I41/a AgTcO4(001) on P21/c TaON(100) by r2SCAN+rVV10 => work of separation 1.40 J/m², shortest distance across 2.16 Å, interface dipole -1.09 eV